cubic AgHg$_7$Cd$_{24}$Se$_{32}$ (space group P-43m); r²SCAN+rVV10; total magnetic moment per atom: 0.00 μB per atom
orthorhombic Zn$_2$GeSiN$_4$ (space group Pmn2$_1$); DFT-r2SCAN; total magnetic moment per atom: 0.00 μB per atom
monoclinic KFePt$_3$O$_8$ (space group Cm); DFT-r2SCAN; total magnetic moment per atom: 0.00 μB per atom
Ba5Eu8Zn4O21 (space group I4/m); DFT-r2SCAN; total magnetic moment per atom: 1.26 μB per atom
monoclinic FeCoPt$_6$Ni$_6$ (space group Cm); DFT-r2SCAN; total magnetic moment per atom: 0.81 μB per atom
trigonal BaFePtO$_6$ (space group P-31c), FM; rSCAN; total magnetic moment per atom: 0.23 μB per atom
trigonal MnIr$_3$Al$_2$ (space group P-3m1), udud magnetic order; DFT (LDA); total magnetic moment per atom: 0.00 μB per atom
CoAl2F9 (space group P-3m1); DFT-r2SCAN; total magnetic moment per atom: 0.00 μB per atom
monoclinic Rb$_3$YO$_3$ (space group C2/m); DFT-r2SCAN; total magnetic moment per atom: 0.00 μB per atom
orthorhombic Fe$_2$CoB$_2$ (space group Immm), at p = 15 GPa; DFT-PBEsol; total magnetic moment per atom: 0.69 μB per atom
cubic Ca$_{16}$Si$_{17}$N$_{34}$ (space group F-43m); DFT-r2SCAN; total magnetic moment per atom: 0.02 μB per atom
hexagonal ZnB4N4 (space group P-6m2); r²SCAN+rVV10; total magnetic moment per atom: 0.00 μB per atom
rhombohedral Na$_2$(N$_3$)Cl (space group R-3m); r²SCAN+rVV10; total magnetic moment per atom: 0.00 μB per atom
La6SnAs4 (space group Cmcm); r²SCAN+rVV10; total magnetic moment per atom: 0.08 μB per atom
CsCN3 (space group P-1); DFT-HSE06; total magnetic moment per atom: 0.00 μB per atom
cubic Cs$_2$SrCoF$_6$ (space group Fm-3m); r²SCAN+U; total magnetic moment per atom: 0.30 μB per atom
Ruddlesden-Popper bilayer calcium ruthenate; DFT-r2SCAN; total magnetic moment per atom: 0.33 μB per atom
Rb2Co2PdS4 (space group C2/m); DFT-r2SCAN; total magnetic moment per atom: 0.00 μB per atom
monoclinic C$_{12}$H$_{14}$Cl$_4$CuF$_2$N$_2$ (space group P2$_1$/c); r²SCAN+rVV10; total magnetic moment per atom: 0.03 μB per atom
pyrite-type SiN$_2$; r²SCAN+rVV10; total magnetic moment per atom: 0.00 μB per atom
Sc6CuGaC2 (space group Fm-3m); DFT-r2SCAN (remark: the magnetic order is undecided); total magnetic moment per atom: 0.19 μB per atom
orthorhombic Y$_4$Sb$_3$Te (space group Pmmm); r²SCAN+rVV10; total magnetic moment per atom: 0.00 μB per atom
tetragonal Cu$_2$ZnO$_4$ (space group I4$_1$/a); r²SCAN+U; total magnetic moment per atom: 0.00 μB per atom
CsMnPuCl6 (space group P312); r²SCAN+U; total magnetic moment per atom: 0.00 μB per atom
monoclinic IrTaO$_5$ (space group P2/m); r²SCAN+rVV10 (remark: the magnetic order is undecided); total magnetic moment per atom: 0.05 μB per atom
tetragonal GdNi$_2$P$_2$ (space group I4/mmm), +1.6% [100] uniaxial strain; DFT-r2SCAN; total magnetic moment per atom: 1.39 μB per atom
hexagonal NaZnP (space group P6$_3$/mmc); DFT-r2SCAN; total magnetic moment per atom: 0.00 μB per atom
orthorhombic RhRuO$_4$ (space group Cmmm); DFT-r2SCAN; total magnetic moment per atom: 0.00 μB per atom
orthorhombic Sr$_2$CoGaO$_5$ (space group Cmc2$_1$); r²SCAN+U; total magnetic moment per atom: 0.00 μB per atom
orthorhombic KHg$_2$NbMo$_2$Te$_2$Se$_4$ (space group Cmcm); r²SCAN+rVV10; total magnetic moment per atom: 0.00 μB per atom
Zr3PdCu2 (space group P4/mmm); DFT-r2SCAN; total magnetic moment per atom: 0.00 μB per atom
tetragonal Ca$_2$Mg$_2$As$_2$O (space group I4/mmm); r²SCAN+rVV10; total magnetic moment per atom: 0.00 μB per atom